DFT results

Crystal	Symmetry	Functional	Result
intermetallic Co2WAl2	I4/mmm	PBEsol	calculated band gap 0.00 eV
intermetallic ThPd6Pb	P4/mmm	r²SCAN	number of electrons in occupied 6d states per Th atom 2.6; occupied Th 6d band center relative to the Fermi level -3.61 eV; number of electrons in occupied 5f states per Th atom 0.7; occupied Th 5f band center relative to the Fermi level -2.92 eV; number of electrons in occupied 4d states per Pd atom 9.3; occupied Pd 4d band center relative to the Fermi level -3.11 eV
Rb2CuInCl6 (rubidium copper indium chloride)	Fm-3m	r2SCAN+rVV10	minimum Cu–Cl interatomic distance 2.48 Å; minimum In–Cl interatomic distance 2.53 Å; minimum Rb–Cl interatomic distance 3.54 Å
1L-InSe on a TiS2 electrode	-	r2SCAN+rVV10	unrelaxed work of separation W_sep 0.235 J/m²; out-of-plane spacing between the 2D layer and the electrode 3.346 Å; contact work function 5.989 eV; change in vacuum level upon adsorption of the 2D material -0.208 eV